crystal & symmetry & theory & net spin moment [μB per atom] \\
\hline
Ti$_{3}$SbH$_{3}$ & Pm-3n & DFT (r2SCAN) & 0.00 \\
GeN2H2 & I-42d & DFT (r2SCAN) & 0.00 \\
Ba2CaWO6 & I4/m & DFT (PBE) & 0.00 \\
Rb$_{3}$GeO$_{3}$ & C2/m & DFT (r2SCAN) & 0.00 \\